Q: What does r2SCAN+rVV10 give for fcc Ni (111) on a hexagonal WS₂ (0001) substrate?
A: The shortest distance across is 2.13 Å and the interface dipole is 0.383 eV.

Task: estimate the r2SCAN+rVV10 result for cubic NiAl (110) on a monoclinic Sb₂AsS₂ (201̄) substrate.
Answer: shortest distance across 2.38 Å and interface dipole 0.46 eV

Task: estimate the r2SCAN+rVV10 result for P-3m1 Ag2F(10-10) on P63/mmc MgMoN2(10-12).
Answer: shortest distance across 2.09 Å and interface dipole 0.427 eV

Task: estimate the r2SCAN+rVV10 result for cubic ScSb (100) on a cubic CdF₂ (110) substrate.
Answer: shortest distance across 1.96 Å and interface dipole 0.256 eV

Q: What does r2SCAN+rVV10 give for I41/amd YSi2(001) on Pna21 BiInO3(100)?
A: The shortest distance across is 1.64 Å and the interface dipole is 0.01 eV.

Task: estimate the r2SCAN+rVV10 result for Fm-3m Au(100) on I41/amd ZrSiO4(110).
Answer: shortest distance across 2.37 Å and interface dipole 0.37 eV

Q: What does r2SCAN+rVV10 give for full-Heusler Co₂FeAl (110) on a cubic Si (100) substrate, fit 3?
A: The shortest distance across is 2.13 Å and the interface dipole is -0.189 eV.

Q: What does r2SCAN+rVV10 give for cubic TiN (100) on a cubic SiC₂N₄ (100) substrate?
A: The shortest distance across is 1.72 Å and the interface dipole is -3.16 eV.

Task: estimate the r2SCAN+rVV10 result for cubic CoAl (100) on a tetragonal MgF₂ (110) substrate.
Answer: shortest distance across 1.91 Å and interface dipole 0.213 eV

Q: What does r2SCAN+rVV10 give for Pnma Co2Si(001) on P-3m1 HfS2(0001)?
A: The shortest distance across is 2.19 Å and the interface dipole is -0.44 eV.

Q: What does r2SCAN+rVV10 give for tetragonal WO₃ (001) on a matlockite-type CaHBr (001) substrate?
A: The shortest distance across is 2.56 Å.

Q: What does r2SCAN+rVV10 give for orthorhombic V₃B₄ (110) on a monoclinic Sc₂Si₂O₇ (010) substrate?
A: The shortest distance across is 2.05 Å and the interface dipole is 1.85 eV.

Q: What does r2SCAN+rVV10 give for cubic ScAl₃ (100) on a tetragonal KN₃ (112) substrate?
A: The shortest distance across is 2.27 Å and the interface dipole is 2.16 eV.

Q: What does r2SCAN+rVV10 give for cubic YSb (100) on a rhombohedral Sr₃P₂O₈ (011̄2) substrate?
A: The shortest distance across is 2.34 Å and the interface dipole is 1.80 eV.

Q: What does r2SCAN+rVV10 give for α-Ta (100) on a cubic CaF₂ (111) substrate, fit 2?
A: The shortest distance across is 2.24 Å and the interface dipole is 2.04 eV.

Q: What does r2SCAN+rVV10 give for orthorhombic YGe (001) on an orthorhombic SrCO₃ (100) substrate?
A: The shortest distance across is 2.28 Å and the interface dipole is 0.994 eV.

Q: What does r2SCAN+rVV10 give for Pm-3m LaSn3(111) on R-3m Bi2Te3(0001)?
A: The shortest distance across is 3.30 Å.

Task: estimate the r2SCAN+rVV10 result for α-Al (110) on an orthorhombic perovskite GdGaO₃ (001) substrate.
Answer: shortest distance across 1.76 Å and interface dipole -0.0457 eV

Q: What does r2SCAN+rVV10 give for tetragonal Nb₅Se₄ (110) on a trigonal SrMg₂Sb₂ (101̄1) substrate?
A: The shortest distance across is 2.78 Å and the interface dipole is 0.26 eV.

Q: What does r2SCAN+rVV10 give for cubic C (100) on a cubic PbTiO₃ (100) substrate, fit 2?
A: The shortest distance across is 1.27 Å.

Task: estimate the r2SCAN+rVV10 result for cubic TaIr₃ (100) on a B1 MgO (100) substrate.
Answer: shortest distance across 2.27 Å and interface dipole 2.68 eV

Task: estimate the r2SCAN+rVV10 result for hexagonal Hf₂S (101̄0) on a cubic AlP (111)A substrate.
Answer: shortest distance across 2.30 Å and interface dipole -0.36 eV

Task: estimate the r2SCAN+rVV10 result for P63mc MoN(10-10) on P-42m AgIn5Se8(001).
Answer: shortest distance across 2.24 Å and interface dipole -0.95 eV

Q: What does r2SCAN+rVV10 give for 413 MAX phase AlTi₄N₃ (0001) on a tetragonal Sr₄P₂O (001) substrate?
A: The shortest distance across is 2.53 Å and the interface dipole is 3.16 eV.